Within MACE-MPA-0 (machine-learned potential), BiSbP2 (Pm, No. 6) is found to have a unit cell volume (Z = 1) of 102.0 Å³.

YSc7In4N12 (I4mm, No. 107) was studied in r2SCAN meta-GGA, where its unit cell volume equals 581.6 Å³, its number of formula units Z equals 2 and its volume per atom equals 12.12 Å³.